DFT results

formula, symmetry, case, method, remark, result
zircon-type TiSiO4, -, -, HSE06+BSE, -, lowest direct exciton binding energy 0.465 eV; lowest dipole-allowed exciton energy 4.046 eV; index of refraction at 589 nm (excitons included) 2.383
cubic Sr2ZrHfO6, Fm-3m, -, HSE06+BSE, -, lowest direct exciton binding energy 0.562 eV; index of refraction at 589 nm (excitons included) 2.088
rhombohedral ZnPbF6, R-3, -, HSE06+BSE, -, lowest direct exciton binding energy 0.997 eV; index of refraction at 589 nm (excitons included) 1.742
tetragonal K2SeF2Cl4, I4/mmm, -, HSE06+BSE, -, lowest direct exciton binding energy 1.236 eV; lowest dipole-allowed exciton energy 2.475 eV
fergusonite LuTaO4, C2/c, biaxially strained by -0.8% in the (001) plane, HSE06+BSE, doubtful, lowest direct exciton binding energy 0.772 eV; lowest dipole-allowed exciton energy 5.262 eV; index of refraction at 589 nm (excitons included) 2.193
zircon LuVO4, -, +2.4% strain applied along the [001] axis, HSE06+BSE, doubtful, lowest direct exciton binding energy 1.033 eV; lowest dipole-allowed exciton energy 3.917 eV; index of refraction at 589 nm (excitons included) 2.204
LiNO3, R-3c, -, HSE06+BSE, -, lowest direct exciton binding energy 4.553 eV
triclinic CsMgBeBr5, P1, -, HSE06+BSE, -, lowest direct exciton binding energy 0.804 eV; lowest dipole-allowed exciton energy 4.778 eV; index of refraction at 589 nm (excitons included) 1.842
RbNaCu2H4, F-43m, -, HSE06+BSE, -, lowest direct exciton binding energy 0.339 eV; lowest dipole-allowed exciton energy 2.823 eV; index of refraction at 589 nm (excitons included) 2.954
tetragonal MgSnF6, P4/mmm, P4/mmm atomic arrangement with 67% mixed pairs, HSE06+BSE, -, lowest direct exciton binding energy 1.346 eV; index of refraction at 589 nm (excitons included) 1.451
triclinic XeC2O4F2, P-1, keeping the XeN2O4F2 lattice, HSE06+BSE, -, lowest direct exciton binding energy 4.012 eV
orthorhombic Br3F, Cmc2_1, at 4 gigapascals, HSE06+BSE, -, lowest direct exciton binding energy 0.955 eV
monoclinic RbCN, -, at 0.5 gigapascals, HSE06+BSE, -, lowest direct exciton binding energy 2.851 eV; lowest dipole-allowed exciton energy 3.947 eV; index of refraction at 589 nm (excitons included) 1.581